DFT results

| Compound | Space group | System | Theory | Result |
|---|---|---|---|---|
| triclinic SrCaYBiO₆ | P1̄, No. 2 | - | r2SCAN | avg. on-site spring constant k of Sr 123 N/m; avg. on-site spring constant k of Ca 99 N/m; avg. on-site spring constant k of Y 245 N/m; avg. on-site spring constant k of Bi 484 N/m; avg. on-site spring constant k of O 155 N/m |
| monoclinic Fr₆H₂BrCl₃ | Cm, No. 8 | +3% biaxial strain parallel to (100) | r2SCAN | strain energy 2.801 meV/atom; mean biaxial stress (tension positive) 0.343 GPa |
| triclinic FeTiF₆ | P1̄, No. 2 | - | HSE06 | theoretical Eg (direct) 2.23 eV |
| monoclinic Hf₃ZrO | C2/m, No. 12 | - | r2SCAN | ρ_calc 11.54 g/cm³; energy relative to competing phases 23 meV/atom; atomisation energy per atom 6.70 eV atom⁻¹; density of states at the Fermi level 0.48 per eV per atom |
| cubic Co₂Zn₁₁ | I4̄3m, No. 217 | - | r2SCAN | on-site magnetic moment m_Co 0.87 μB |
| Fe2TaSn | Fm-3m | - | r2SCAN | absorptive part of the interband relative permittivity at 3 eV 22; absorptive part of the interband relative permittivity at 5 eV 11 |
| Li5Co2MnO8 | P1 | - | r2SCAN+U | nearest-neighbour bond length d(Co–O) 1.85 Å; nearest-neighbour bond length d(Mn–O) 1.85 Å; nearest-neighbour bond length d(Li–O) 1.99 Å |
| Ti12Zn3Ga | P4/mmm | - | r2SCAN | ρλ along the worst axis 19.9 ×10⁻¹⁶ Ω m² |